Calculations on chalcopyrite BeSiAs2 (I-42d, #122) (at a temperature of 600 K) with DFT-r2SCAN yield a lattice thermal conductivity of 49 W/(m K), an isotopically pure lattice thermal conductivity of 49 W/(m K), a lattice thermal conductivity in 100 nm grains of 19 W/(m K), a lattice thermal diffusivity of 24 mm²/s, an isochoric heat capacity of 2.07 MJ/(m³ K) and a heat capacity weighted anharmonic linewidth percent of frequency of 0.63.
Calculations on NaMo3O4(PO4)3 (P-1) with r²SCAN+U yield a magnetic moment of 0.00 μB/atom.
Calculations on Ti2RuSi2 (Immm, #71) (+1.6% isotropic strain within the (001) plane) with DFT-HSE06 yield a lowest optical phonon at the zone centre (negative if imaginary) of 136.4 cm⁻¹.
Calculations on Si22.8Li7.4P4.8Mg1.8O63.2 glass with r²SCAN+rVV10 (remark: a learned potential made the glass) yield a density of 2.368 g/cm³, a Young's modulus of 62.712 GPa, a mean coordination of the cations of 3.941, a mean bond length of 1.695 Å and a formation energy of -2.815 eV/atom.